formula & space group & method & cell volume V [Å³] & number of formula units Z & volume per atom [Å³] \\
\hline
orthorhombic Zn2Cl3Br & Pmm2, #25 & PET-OMat-S+D3(BJ) (machine-learned potential) & 151.3 & 1 & 25.22 \\